At the G₀W₀@HSE06 level, cubic PbZrO3 [Pm-3m] shows a minimum direct energy gap E_g from HSE06-based G₀W₀ of 3.97 eV and a minimum direct gap minus fundamental gap (G0W0 on HSE06) of 0.00 eV.